Simulation summary

Compound & Method & Remark & Result \\
\hline
cubic GaP(110)/orthorhombic LiB₃O₅(100) stack & r2SCAN+rVV10 & - & work of separation 0.90 J m⁻²; shortest interatomic distance across the interface 1.89 Å; dipole potential step across the interface 1.01 eV \\
tetragonal ZrO₂(100)/cubic BaO(100) stack, fit 2 & r2SCAN+rVV10 & - & work of separation 1.25 J m⁻²; shortest interatomic distance across the interface 2.06 Å; dipole potential step across the interface 2.44 eV \\
film of Ir(001) on lithiophosphate-type Li₃PO₄(110) & r2SCAN+rVV10 & this method failed a lab check: a work of adhesion's change between two substrates & work of separation 0.72 J m⁻²; W_ad (capped at 2γ_metal) 0.72 J m⁻²; contact angle θ 143 degrees \\
hexagonal NiSb(10-11)/cubic Ti₃AlC(100) stack & r2SCAN+rVV10 & - & work of separation 3.38 J m⁻²; shortest interatomic distance across the interface 2.35 Å; work function difference (NiSb minus Ti₃AlC) 0.60 eV \\
hexagonal Sc₅Ge₃(10-10)/tetragonal In(101) stack & r2SCAN+rVV10 & - & work of separation 2.11 J m⁻²; shortest interatomic distance across the interface 2.72 Å; work function difference (Sc₅Ge₃ minus In) -0.752 eV \\
orthorhombic Cu₃Sn(001)/TiSi₂(001) [Cmcm] stack & r2SCAN+rVV10 & - & work of separation 2.05 J m⁻²; shortest interatomic distance across the interface 2.33 Å; work function difference (Cu₃Sn minus TiSi₂) 0.02 eV \\
cubic LuMg(100)/rhombohedral Al₂O₃(11-23) stack & r2SCAN+rVV10 & this method failed a lab check: work of separation & work of separation 2.59 J m⁻² \\
tetragonal ZnF₂(101)/hexagonal WS₂(0001) stack & r2SCAN+rVV10 & - & work of separation 0.34 J m⁻²; shortest interatomic distance across the interface 2.86 Å; dipole potential step across the interface 0.44 eV \\
cubic CsBr(110)/hexagonal MoSe₂(0001) stack & r2SCAN+rVV10 & - & work of separation 0.25 J m⁻²; shortest interatomic distance across the interface 3.65 Å; dipole potential step across the interface -0.23 eV \\
cubic YbIn(100)/tetragonal AlInAs₂(001) [zincblende (100)] stack & r2SCAN+rVV10 & this method failed a lab check: work of separation & work of separation 1.93 J m⁻² \\
tetragonal Cu₂CdSnTe₄(101)/orthorhombic CaSO₄(100) stack & r2SCAN+rVV10 & - & work of separation 0.18 J m⁻²; shortest interatomic distance across the interface 2.83 Å; dipole potential step across the interface 0.23 eV \\
rhombohedral Mo₃Te₄(10-11)/monoclinic NdNbO₄(110) stack & r2SCAN+rVV10 & this method failed a lab check: work of separation & work of separation 0.584 J m⁻² \\
monoclinic Y₂GeO₅(20-1)/monoclinic Nb₂O₅(001) stack & r2SCAN+rVV10 & - & work of separation 1.68 J m⁻²; shortest interatomic distance across the interface 1.95 Å; dipole potential step across the interface -1.07 eV \\
orthorhombic CaCl₂(010)/SnSe(100) [Pnma] stack, fit 2 & r2SCAN+rVV10 & - & work of separation 0.169 J m⁻²; shortest interatomic distance across the interface 3.20 Å; dipole potential step across the interface 0.544 eV \\
cubic AlP(110)/orthorhombic SrTa₂O₆(001) stack & r2SCAN+rVV10 & - & work of separation 0.81 J m⁻²; shortest interatomic distance across the interface 1.83 Å; dipole potential step across the interface 1.48 eV \\
film of Ag(111) on ilmenite-type ZnTiO₃(10−14) & r2SCAN+rVV10 & this method failed a lab check: a work of adhesion's change between two substrates & work of separation 0.78 J m⁻²; W_ad (capped at 2γ_metal) 0.78 J m⁻²; contact angle θ 112 degrees \\